Computed values

CaMnN2 (space group P63/mmc, no. 194) | PET-OMat-S (machine-learned potential) | conventional cell volume: 87.57 Å³ | number of formula units Z: 2 | volume per atom: 10.95 Å³
Pb7CdTe8 (space group Pmmm, no. 47) | PET-OMAD-S (machine-learned potential) | volume of the conventional unit cell: 521.9 Å³ | number of atoms in the cell: 16 | volume per atom: 32.62 Å³
BiFe2CoO6 (space group P21/c, no. 14) | PBE+U | unit cell volume: 243.2 Å³ | number of formula units Z: 2 | volume per atom: 12.16 Å³
copper zinc tin sulfide (space group I-4, no. 82) | PET-OMat-S (machine-learned potential) | conventional cell volume (Z = 2): 325.5 Å³
Ti2BrCl3I2 (space group Pm, no. 6) | rev-vdW-DF2 | cell volume V: 230.6 Å³ | number of formula units Z: 1
In4GeSb2Te (space group I-42m, no. 121) | DFT-PBEsol | volume of the unit cell (Z = 2): 535.5 Å³
cubic perovskite CaNbO3 (space group Pm-3m) | DFT-PBEsol | volume of the conventional unit cell: 63.14 Å³ | number of formula units Z: 1
Y2Cr2Si3 (space group C2/m, no. 12) | DFT (r2SCAN) | cell volume: 266.4 Å³ | number of formula units Z: 2 | volume per atom: 19.03 Å³